Calculated properties

- chalcopyrite AgGaSe2 (I-42d), electrons: HSE06 + SOC (S²σ/τ)_max at T = 300 K 1.4 ×10¹⁰ W/(m K² s), (S²σ/τ)_max at T = 600 K 3.8 ×10¹⁰ W/(m K² s), (S²σ/τ)_max at T = 900 K 6.7 ×10¹⁰ W/(m K² s)
- tetragonal Pt9Fe2Nb (P4/mmm): DFT-r2SCAN average QTAIM atomic volume of Nb 11.3 Å3, average QTAIM atomic volume of Fe 9.8 Å3, average QTAIM atomic volume of Pt 16.6 Å3